DFT results

crystal  space group  case  measured  theory  theoretical band gap [eV]
Ti6HfTa2In3  #65  -  -  PBEsol+DMFT  0.00
PtCu3  Pm-3m  at 3 GPa  PtCu3 (ordered L1_2, Pm-3m) at ambient pressure: band gap = 0 eV (metallic, no gap)  HSE  0.00
CuTi2SbO6  #14  -  -  r2SCAN+rVV10  0.00
CaNbO3  #161  -  -  BEEF-vdW  0.00
Ti3MoB4  #6  -  -  r²SCAN  0.00
BaPt2GaGe  I4mm  -  -  r²SCAN  0.00
Fe5CoAl6  #10  -  -  r²SCAN  0.00
Rb4CuAgP2  #12  (1,1) superlattice  -  HSE  1.85